Calculated properties

Compound	Space group	Case	Functional	Remark	Result
tetragonal Cu₄Zn₅Al	P4/m, #83	-	r²SCAN	-	volumetric mass density 7.90 g/cm³; E_coh per atom 2.77 eV atom⁻¹; electronic density of states at the Fermi level N(EF) 0.185 per eV per atom
tetragonal HgZnSi₂P₄	I4̄, #82	-	HSE06	-	volume per atom 20.1 Å3/atom
Ba2AcSbO6	C2/m	-	r2SCAN shifted to the HSE06 gap	-	optical absorption edge at 1 μm⁻¹ (direct transitions only) 5.98 eV; calculated energy difference ΔE (absorption onset minus band gap) 0.63 eV; optical absorption edge at 10 μm⁻¹ (direct transitions only) 6.29 eV; optical absorption coefficient for vertical transitions at a wavelength of 589 nm 0.00 per μm; limiting efficiency of a 0.5-micrometre-thick solar cell based on the direct absorption spectrum 0.0 %
defect chalcopyrite ZnGa2Se4	I-4	interstitial Ga, in the growth that favours it most	r2SCAN with HSE06 band edges	-	E_form at the VBM (q = +2) -0.39 eV; E_form at the VBM (q = +1) 0.90 eV; E_form at the VBM (q = 0) 3.35 eV
monoclinic La₆C₂NCl₃	C2/m, #12	-	r²SCAN	-	D(EF) 0.41 per eV per atom
monoclinic GeSb₃O₆	P2₁, #4	-	r2SCAN+rVV10	-	volume per atom 16.0 Å3/atom
monolayer SnS on Ag(111)	-	-	r2SCAN+rVV10 with HSE06 band edges	this method failed a lab check: a barrier's change between two contacts, against spectra	electron injection barrier 0.839 eV; hole injection barrier 1.30 eV
orthorhombic HfGe₂TiO₈	Cmmm, #65	-	LDA	-	volume per atom 10.2 Å3/atom